[r2SCAN+rVV10] tetragonal TlAlTe2 (I4/mcm): unit cell volume (16 atoms) = 495.5 Å³
[DFT-LDA] monoclinic calcium hexafluorotitanate (C2/m): unit cell volume = 268.9 Å³, number of formula units Z = 2, volume per atom = 16.81 Å³
[r2SCAN meta-GGA] Ca2MgPd2 (Immm): unit cell volume (10 atoms) = 226.5 Å³, volume per atom = 22.65 Å³
[r2SCAN meta-GGA] trigonal KHf2Zr6As4Te8 (P-3m1): volume of the conventional unit cell = 644.5 Å³, number of formula units Z = 1